We ran DFT-r2SCAN on tetragonal Pt6CuAl in No. 123 and found that its unit cell volume (8 atoms) is 116.7 Å³. When Ga3PAs2 in C2/c is calculated with GFN1-xTB (tight binding), the unit-cell volume is 459.9 Å³ and the number of atoms in the cell is 24.